{"compound": "trigonal Na3ClBr2", "space_group": "P-3m1", "method": "MACE-MPA-0 (machine-learned potential)", "cell volume V (6 atoms) [Å³]": 157.0}
{"compound": "cubic MgIn", "space_group": "Pm-3m", "method": "DFT-r2SCAN", "cell volume V [Å³]": 45.48, "number of formula units Z": 1, "volume per atom [Å³]": 22.74}
{"compound": "monoclinic Ge5Si3", "space_group": "Pm", "method": "MACE-MPA-0 (machine-learned potential)", "cell volume V [Å³]": 178.0, "number of formula units Z": 1}
{"compound": "Rh3Se4", "space_group": "C2/m", "method": "DFT-r2SCAN", "cell volume V [Å³]": 260.5, "number of formula units Z": 2}